First-principles data

Formula & Symmetry & System & Theory & Result \\
\hline
ε-Cu$_{15}$Si$_4$ (111) surface & - & - & r²SCAN & ΔE$_{ads}$ of undissociated NH$_3$ at the r²SCAN level -1.10 eV \\
AuMgSr (001) surface & Pnma, No. 62 & film thickness 13.4 Å & r²SCAN & work function φ 2.50 eV \\
AuAgCu$_2$Pd & C2/m, No. 12 & - & r²SCAN & ω$_p$ 6.64 eV; square root of the mean-square Fermi velocity 9.30 ×10⁵ m/s; λ × ρ$_0$ 10.7 ×10⁻¹⁶ Ω m²; smallest principal plasma frequency 6.12 eV; maximum plasma energy ħω_p 7.06 eV; resistivity–mean free path product along the best axis 9.63 ×10⁻¹⁶ Ω m² \\
BeCdS$_2$ & I-42d, No. 122 & $\mathrm{V_{Be}}$ center & r2SCAN with HSE06 band edges & ZPL (e⁻ capture at q = -1) 2.05 eV; Franck–Condon relaxation energy on electron trapping by the -1 charge state 0.48 eV; average phonon energy ⟨ħω⟩ for electron trapping at a defect of charge -1 36 meV; lower limit of the Huang-Rhys parameter for electron capture at q = -1 13.4; classical barrier for nonradiative electron capture in the -1 charge state 1.26 eV; peak photon energy emitted if electron capture by the -1 charge state is radiative 1.56 eV \\
PaK$_2$F$_7$ & C2/c, No. 15 & - & r²SCAN & root-mean-square displacement of potassium atoms along a at 298 K 0.127 Å; rms displacement of K along the b axis at 298 K 0.134 Å; rms vibrational amplitude of potassium in the c direction at 298 K 0.156 Å; root-mean-square displacement of protactinium atoms along a at 298 K 0.096 Å; rms displacement of Pa along the b axis at 298 K 0.099 Å; rms vibrational amplitude of protactinium in the c direction at 298 K 0.094 Å \\
CuLaP & I4$_1$md, No. 109 & cell parameters taken from LaRhP & HSE12s & DOS within ~0.2 eV of E$_F$ 0.571 states/eV per atom \\
half-Heusler ScAuSn & F-43m & - & GW (G0W0@HSE06) & computed minimum direct energy gap 1.67 eV; renormalisation factor Z at the valence-band maximum 0.76; quasi-particle pole strength at the conduction band bottom 0.77; computed lowest direct energy gap with spin–orbit effects 1.56 eV \\
Nd3Si2S8I & C2/c & - & r²SCAN & C46 -2.2 GPa \\